Within r²SCAN+U, Sr$_2$HoWO$_6$ (C2/m, no. 12) is found to have a volumetric mass density of 7.40 g/cm^3 and an energy above the convex hull of competing phases of 12 meV/atom.
RhPoBr (C2/m, no. 12) was studied in r²SCAN+rVV10, where its magnetic moment equals 0.00 μB per atom.
Within PW91, ZB indium(III) phosphide (biaxially strained by +2% in the (111) plane) is found to have a strain energy of 8.170 meV/atom and a half-trace of the in-plane stress tensor (compression negative) of 2.428 GPa.
Within DFT-LDA, CaPd$_2$P$_2$ (I4/mmm, no. 139) is found to have a density of states N(E) averaged over approximately E$_F$ ± 0.2 eV of 0.351 states/eV per atom.
SnBiAsTe (R3m, no. 160) was studied in r²SCAN+rVV10, where its volumetric mass density equals 7.43 g/cm^3, its energy above the convex hull of competing phases equals 4 meV/atom, its energy of cohesion equals 3.05 eV per atom and its N(E$_F$) equals 0.04 per eV per atom.
Within optB86b-vdW, stannous oxide (R-3, no. 148) is found to have a magnetic moment of 0.00 μB per atom.
Nb$_2$O$_4$(TeO$_3$) (C2, no. 5) (scheme: MBD-FI, parts: layers) was studied in HSE06 without dispersion (on r²SCAN+D4's structures), where its exfoliation energy (HSE06, no vdW correction) equals 19.8 meV/Å².
Ni$_3$Ge (Fm-3m, no. 225) was studied in DFT (r2SCAN), where its formation energy from the elements equals -0.17 eV per atom. Experimentally, Ni3Ge (Pm-3m) has a formation enthalpy of -117 kJ/mol.